Q: What does r2SCAN with HSE06 band edges give for the N vacancy (VN) in Mg$_2$InPN$_4$ (Pmn2$_1$, orthorhombic) (site 4b at 0.21 0.82 0.1)?
A: The (3+/2+) CTL above the VBM is 0.43 eV, the (3+/2+) CTL below the CBM is 2.79 eV, the (2+/+) CTL above the VBM is 0.54 eV, the (2+/+) CTL below the CBM is 2.68 eV, the (+/0) CTL above the VBM is 2.39 eV and the (+/0) CTL below the CBM is 0.83 eV.

Task: estimate the r2SCAN+U result for BaV4O9 (P2/c).
Answer: mean-field transition temperature T$_{MF}$ 115 K, T$_{CW}$ 50 K, energy span of the magnon dispersion 105 meV and maximum magnon velocity v$_{max}$ 9.1 km s⁻¹

Task: estimate the DFT (r2SCAN) result for BaIr$_2$GaAs (I4mm, tetragonal).
Answer: ħω_p (intraband, unscreened) 3.01 eV, minimum unscreened plasma energy over polarizations 2.58 eV, lowest-energy plasmon 6.98 eV, solar absorptance at zero transmittance 53 %, T$_{vis}$ of a 10 nm film 32 % and hyperbolic bandwidth 0.00 eV

Task: estimate the r2SCAN+D3(BJ) result for ordered Cd$_{0.75}$Zn$_{0.25}$Se (P$\bar{4}$3m, cubic).
Answer: calculated largest energy gap near the Fermi level 1.166 eV and calculated HOMO-LUMO energy gap ΔE$_{HL}$ 1.166 eV

Task: estimate the r2SCAN+U result for HgMnF$_6$ (R$\bar{3}$, rhombohedral).
Answer: formation energy from the elements -2.2 eV/atom

Q: What does DFT (r2SCAN) give for a crystalline TaVN$_2$/amorphous Al$_2$O$_3$ gate stack, with 2 O/nm² at the interface (remark: a learned potential made the glass; this method failed its lab check)?
A: The EWF is 3.974 eV.

Task: estimate the DFT (r2SCAN) result for SrCu(HF$_2$)F$_4$ (P$\bar{1}$, triclinic).
Answer: ΔE$_{hull}$ 39 meV per atom, cohesive energy of the solid 3.98 eV/atom and mass density 3.99 g cm⁻³

Q: What does r2SCAN with HSE06 band edges give for a F atom occupying an O lattice site (F$_{\mathrm{O}}$) in scheelite scandium vanadate (remark: further charges may be stable)?
A: The (+/0) CTL above the VBM is 2.60 eV and the (+/0) CTL below the CBM is 1.38 eV.